Calculated properties

* tetragonal BaCuRhSb2 (P4/nmm): r2SCAN meta-GGA unit cell volume 235.0 Å³, number of formula units Z 2
* CrB-type yttrium monosilicide (Cmcm): PBE+D3 conventional cell volume 167.9 Å³, number of atoms in the cell 8